Computed values

Within DFT-r2SCAN, ScHf2Ti3 [P-62m] is found to have a net magnetization of 0.00 μ_B/atom.
Within DFT-r2SCAN, CeCrOS2 [C2/m] is found to have a net magnetization of 0.80 μ_B/atom.
MgCrSi2O6 [Pbca] was studied in r2SCAN+U, where its net magnetization equals 0.00 μ_B/atom.
K4CePa3N8 [R-3m] was studied in DFT-r2SCAN, where its net magnetization equals 0.06 μ_B/atom.
Within DFT-r2SCAN, PrFeCo4 [P-6m2] (remark: 4f moments left out) is found to have a net magnetization of 1.51 μ_B/atom.
Within DFT-r2SCAN, Ir2Co3Ni3 [Pmn2_1] (2:2 superlattice) is found to have a net magnetization of 1.12 μ_B/atom.
Within r2SCAN+U+rVV10, Fr2Mn3Cl8 [C2/m] is found to have a net magnetization of 0.00 μ_B/atom.
Ca3V2O8 [C2/m] was studied in DFT-r2SCAN, where its net magnetization equals 0.00 μ_B/atom.
Within r2SCAN+rVV10, Rb2La2PaS6 [C2/m] is found to have a net magnetization of 0.09 μ_B/atom.
Within r2SCAN+rVV10, Sn2GeF8 [C2/m] is found to have a net magnetization of 0.00 μ_B/atom.
Within DFT-PBEsol, Fe3AlB4 [Pmmm] is found to have a net magnetization of 0.42 μ_B/atom.
Within DFT-r2SCAN, NiRh7S12 [P1] (remark: the magnetic order is undecided) is found to have a net magnetization of 0.05 μ_B/atom.